Calculated properties

When C11H9Br3Cu2N2O2 in P-1 is calculated with r2SCAN+rVV10, the E$_{form}$ is -0.20 eV atom⁻¹.
When SnGe2Si in R3m is calculated with r2SCAN, the ρ$_{calc}$ is 4.87 g/cm³, the cohesive energy is 3.82 eV atom⁻¹ and the Fermi-level density of states is 0.009 per eV per atom.
When Ca3 Ge1 N3 in R-3 is calculated with HSE06 with spin–orbit coupling, the intrinsic σ/τ along the a axis at 900 K is 0.0036 ×10¹⁸ per Ω m s and the undoped electrical conductivity over relaxation time along the c axis at 900 K is 0.0044 ×10¹⁸ per Ω m s.
We ran r2SCAN+rVV10 on C9H12Cl2N4 in P-1 and found that its theoretical VBM–CBM gap is 3.61 eV.
We ran r2SCAN on Ge2 Ho1 Rh1 in Immm and found that its imaginary part of the dielectric constant due to interband transitions at 3 eV is 12 and its imaginary part of the dielectric constant due to interband transitions at 5 eV is 10.
We ran r2SCAN on B1 Y1 in R-3m and found that its electron-phonon coupling strength is 0.65, its partial λ of the lowest three phonon branches relative to λ$_{tot}$ is 52 %, its superconducting T$_{c}$ is 4.2 K, its superconducting Tc from anisotropic theory is 6.6 K, its McMillan T$_{c}$ is 4.8 K and its critical temperature T$_{c}$ estimated with the Allen–Dynes equation is 4.9 K.
When TiVPt14 in Imm2 is calculated with r2SCAN, the ρ$_{calc}$ is 19.34 g/cm³, the avg. NN distance r$_{NN}$ is 2.744 Å, the a-axis lattice constant is 5.507 Å, the b-axis length is 9.233 Å, the unit cell dimension c is 9.559 Å and the mean bond length between the Ti site and its 12 nearest neighbours is 2.777 Å.
We ran r2SCAN on CaEu(CN2)Br2 in Cm and found that its abs(C$_{Q}$) for Eu is 76.6 MHz, its frequency of the uppermost Eu NQR line is 20.4 MHz, its electric field gradient V$_{zz}$ at C is -4.21 ×10²¹ V/m² and its EFG asymmetry parameter η at the C site is 0.05.
When Sb on the Sn site (Sb$_{\mathrm{Sn}}$) in a sheet of Ge1 Se4 Sn1 (16.7% Sb) is calculated with r2SCAN, the vertical distance between the top and bottom atoms is 3.121 Å, the average of the 6 shortest interatomic distances from the doping site is 2.698 Å and the areal strain based on area per atom is 0.075 %.
When Al1 Se4 Y5 in I4/m is calculated with r2SCAN, the imaginary part of the dielectric constant due to interband transitions at 0.5 eV is 33, the imaginary part of the dielectric constant due to interband transitions at 0.75 eV is 12, the imaginary part of the dielectric constant due to interband transitions at 1 eV is 9.6, the imaginary part of the dielectric constant due to interband transitions at 1.25 eV is 11, the imaginary part of the dielectric constant due to interband transitions at 1.5 eV is 11 and the imaginary part of the dielectric constant due to interband transitions at 2 eV is 8.2.
When Au1 Ca2 In8 in P4/mmm is calculated with r2SCAN, the C$_{11}$ is 79.0 GPa, the C$_{12}$ is 25.7 GPa, the C$_{13}$ is 37.8 GPa, the C$_{33}$ is 71.6 GPa, the C$_{44}$ is 20.6 GPa and the C$_{66}$ is 16.6 GPa.
We ran r2SCAN+DMFT at 600 K with a fixed double counting on ScTi2N in Cmmm and found that its spectral weight on magnetic ions normalised to the total at the poorer edge of the DMFT energy gap, assigned 0 if there is no gap or a broad band sets it is 0.00 %.
When Ti5FeCo4 in P4/mmm is calculated with r2SCAN, the Ti 3d orbital occupancy per atom is 2.9, the barycentre of the filled part of the Ti 3d band referenced to the Fermi energy is -2.33 eV, the Fe 3d orbital occupancy per atom is 6.9, the barycentre of the filled part of the Fe 3d band referenced to the Fermi energy is -2.00 eV, the Co 3d orbital occupancy per atom is 7.8 and the barycentre of the filled part of the Co 3d band referenced to the Fermi energy is -2.64 eV.
When electrons in rhombohedral Bi in R-3m is calculated with r2SCAN with spin–orbit coupling (remark: The undoped crystal's own electrons and holes change the coefficient by 10 μV/K or more up to 10¹⁹ per cm³ at 300 K, up to 10¹⁹ at 600 K and up to 10²⁰ at 900 K, and the second set's often at heavier doping and lower temperature too. Those values hang on the overlap, and on giving electrons and holes the same relaxation time. r2SCAN can close a real gap. HSE06 gives these bands no gap), the peak τ-scaled power factor σS²/τ at 300 K is 20 ×10¹⁰ W/(m K² s), the peak τ-scaled power factor σS²/τ at 600 K is 93 ×10¹⁰ W/(m K² s) and the peak τ-scaled power factor σS²/τ at 900 K is 190 ×10¹⁰ W/(m K² s).
We ran r2SCAN on N2 O1 Zr2 in I4/mmm and found that its average Zr Bader charge is 2.43 e, its average O Bader charge is -1.31 e and its average N Bader charge is -1.78 e.
We ran PBEsol on Ca1 S2 Se3 Sr4 in Cm and found that its lowest optical-branch frequency at the BZ center (negative for an imaginary mode) is 80.56 cm-1, its relative permittivity ε$_{r}$ (electronic contribution, averaged over directions) is 5.259 and its long-wavelength index of refraction (isotropic average) is 2.293.